1. orthorhombic Au5Ca6In in #65: DFT (r2SCAN) 450 nm reflectance 38 %, 550 nm reflectance 55 %, 633 nm reflectance 73 %, 650 nm reflectance 75 %
2. Ti2Rh2Zn3 in C2/m: DFT (r2SCAN) 450 nm reflectance 47 %, 550 nm reflectance 52 %, 633 nm reflectance 53 %, 650 nm reflectance 53 %
3. tetragonal Pt6SnY in #123: DFT (r2SCAN) 450 nm reflectance 63 %, 550 nm reflectance 55 %, 633 nm reflectance 57 %, 650 nm reflectance 57 %
4. monoclinic Hf2In5Ni2Zr2 in #10: DFT (r2SCAN) 450 nm reflectance 51 %, 550 nm reflectance 52 %, 633 nm reflectance 53 %, 650 nm reflectance 54 %
5. tetragonal Ni5RuZn4 in #123: DFT (r2SCAN) 450 nm reflectance 58 %, 550 nm reflectance 64 %, 633 nm reflectance 65 %, 650 nm reflectance 65 %
6. tetragonal Au3PtTi8 in #123: DFT (r2SCAN) 450 nm reflectance 57 %, 550 nm reflectance 60 %, 633 nm reflectance 58 %, 650 nm reflectance 60 %
7. monoclinic AuSi2Sr in #11: DFT (r2SCAN) 450 nm reflectance 46 %, 550 nm reflectance 46 %, 633 nm reflectance 51 %, 650 nm reflectance 51 %
8. tetragonal Al2BaGa2 in #139: DFT (r2SCAN) 450 nm reflectance 62 %, 550 nm reflectance 61 %, 633 nm reflectance 58 %, 650 nm reflectance 57 %
9. Nb6RhIr in Pm-3: DFT (r2SCAN) 450 nm reflectance 64 %, 550 nm reflectance 67 %, 633 nm reflectance 65 %, 650 nm reflectance 66 %
10. tetragonal AgCa2Si3Zn4 in #115: DFT (r2SCAN) 450 nm reflectance 52 %, 550 nm reflectance 46 %, 633 nm reflectance 42 %, 650 nm reflectance 42 %
11. tetragonal Ni2YZn2 in #139: DFT (r2SCAN) 450 nm reflectance 53 %, 550 nm reflectance 57 %, 633 nm reflectance 63 %, 650 nm reflectance 64 %
12. orthorhombic Ca3P4Rh4 in #71: DFT (r2SCAN) 450 nm reflectance 44 %, 550 nm reflectance 50 %, 633 nm reflectance 53 %, 650 nm reflectance 52 %
13. monoclinic AgAu7Bi2In2 in #12: DFT (r2SCAN) 450 nm reflectance 71 %, 550 nm reflectance 81 %, 633 nm reflectance 82 %, 650 nm reflectance 82 %
14. tetragonal CaHf4Rh5 in #123: DFT (r2SCAN) 450 nm reflectance 33 %, 550 nm reflectance 37 %, 633 nm reflectance 50 %, 650 nm reflectance 51 %
15. Mg5TiRh6 in Cmmm: DFT (r2SCAN) 450 nm reflectance 53 %, 550 nm reflectance 54 %, 633 nm reflectance 54 %, 650 nm reflectance 53 %
16. trigonal Ag2Cl9K3Pd in #164: r²SCAN+rVV10 450 nm reflectance 13 %, 550 nm reflectance 33 %, 633 nm reflectance 41 %, 650 nm reflectance 43 %
17. tetragonal As3La2NbRh4 in #115: DFT (r2SCAN) 450 nm reflectance 49 %, 550 nm reflectance 48 %, 633 nm reflectance 48 %, 650 nm reflectance 48 %
18. La2Te in I4/mmm: r²SCAN+rVV10 450 nm reflectance 37 %, 550 nm reflectance 56 %, 633 nm reflectance 61 %, 650 nm reflectance 62 %
19. monoclinic Ga4Sr3Zn2 in #12: DFT (r2SCAN) 450 nm reflectance 28 %, 550 nm reflectance 52 %, 633 nm reflectance 61 %, 650 nm reflectance 62 %
20. Y3Ni7B2 in R-3m: DFT (r2SCAN) 450 nm reflectance 52 %, 550 nm reflectance 53 %, 633 nm reflectance 56 %, 650 nm reflectance 57 %
21. hexagonal CSc2Se in #194: DFT (r2SCAN) 450 nm reflectance 36 %, 550 nm reflectance 41 %, 633 nm reflectance 42 %, 650 nm reflectance 42 %
22. tetragonal BiGa2La in #123: r²SCAN+rVV10 450 nm reflectance 63 %, 550 nm reflectance 69 %, 633 nm reflectance 76 %, 650 nm reflectance 76 %
23. tetragonal AlNb2Ni9 in #123: DFT (r2SCAN) 450 nm reflectance 62 %, 550 nm reflectance 63 %, 633 nm reflectance 63 %, 650 nm reflectance 63 %
24. monoclinic Au4HfMg in #12: DFT (r2SCAN) 450 nm reflectance 45 %, 550 nm reflectance 49 %, 633 nm reflectance 50 %, 650 nm reflectance 49 %